Calculated properties

crystal & space group & theory & F$_{vib}$(50 K) [meV/atom] & F$_{vib}$(100 K) [meV/atom] & F$_{vib}$(200 K) [meV/atom] & F$_{vib}$(298 K) [meV/atom] & F$_{vib}$(600 K) [meV/atom] & F$_{vib}$(1000 K) [meV/atom] \\
\hline
Bi(SO$_4$)F & C2/m & DFT (r2SCAN) & 78 & 75 & 61 & 41 & -56 & -237 \\
Mn$_2$CrSe$_6$ & C2/m & r²SCAN+rVV10 & 30 & 26 & 7 & -23 & -158 & -397 \\
Ba$_4$Ru$_3$O$_{10}$ & Cmce & DFT (r2SCAN) & 54 & 51 & 38 & 16 & -88 & -283 \\
LiErP$_4$O$_{12}$ & C2/c & DFT (r2SCAN) & 99 & 97 & 90 & 78 & 8 & -134 \\
PrPtAl & Pnma & DFT (r2SCAN) & 26 & 20 & -4 & -38 & -189 & -448 \\
Sr$_6$TeSe$_3$S$_2$ & C2/m & r²SCAN+rVV10 & 23 & 18 & -6 & -41 & -193 & -455 \\
C3H5AgOS2 & P21/c & r²SCAN+rVV10 & 182 & 180 & 171 & 157 & 91 & -37 \\
C4H14Cl4HgN2 & P21/c & r²SCAN+rVV10 & 218 & 216 & 207 & 194 & 132 & 14 \\